r2SCAN run on CdSiAsP (space group I212121, No. 24) finished: donor level depth EC − ED (hydrogenic model) = 26.5 meV, effective Bohr radius of a hydrogenic donor = 21.0 Å, static permittivity εs in the screened Coulomb potential of a point charge = 12.9
r2SCAN run on Zr2Ni2Zn (space group P4/mbm, No. 127) finished: plasma frequency ωp = 3.75 eV, RMS Fermi velocity = 3.32 ×10⁵ m/s, ρλ = 12.9 ×10⁻¹⁶ Ω m², minimum unscreened plasma frequency = 3.26 eV, largest principal plasma frequency = 4.57 eV, ρλ product along the best axis = 10.0 ×10⁻¹⁶ Ω m²
r2SCAN+U run on Ba4FeRuO8 (space group Cmmm, No. 65), at T = 300 K finished: phonon frequency below which 50% of the heat is carried = 53 cm⁻¹, phonon frequency below which 90% of the heat is carried = 169 cm⁻¹
r2SCAN with the coupling to phonons run on Ti4NbGe3 (space group P-31m), spin-orbit: if heavy finished: electronic heat capacity coefficient calculated with r2SCAN, after any correction for spin-orbit interaction = 17.82 mJ/(mol K²)
r2SCAN with spin–orbit coupling run on Cu2HgSnTe3S (space group Cm, No. 8), holes (remark: The undoped crystal's own electrons and holes change the coefficient by 10 μV/K or more up to 10²⁰ per cm³ at 300 K, up to 10²⁰ at 600 K and up to 10²⁰ at 900 K, and the second set's often at heavier doping and lower temperature too. Those values, of which some even have their sign reversed, hang on the overlap, and on giving electrons and holes the same relaxation time. r2SCAN can close a real gap. HSE06 gives these bands a gap of 0.25 eV) finished: thermopower at 600 K for a doping level of 1e+18 cm⁻³ = -10 μV/K, thermopower at 600 K for a doping level of 1e+19 cm⁻³ = 1 μV/K, thermopower at 600 K for a doping level of 1e+20 cm⁻³ = 74 μV/K, thermopower at 600 K for a doping level of 1e+21 cm⁻³ = 87 μV/K
r2SCAN+rVV10 run on cubic SrF2(110)/tetragonal GeO2(110) interface finished: work of separation per unit area = 0.692 J/m^2, minimum atom–atom distance between film and substrate = 1.80 Å, interface dipole = -1.70 eV
r2SCAN run on YAu2Zn2 (space group I4/mmm, No. 139) finished: heat of formation = -0.6 eV atom⁻¹
v2-sregTM run on Co2PtSiGe (space group Amm2, No. 38), at p = 6 GPa finished: density of states N(E) averaged over approximately EF ± 0.4 eV = 0.579 states/eV per atom, maximum site-projected spin moment = 1.135 μ_B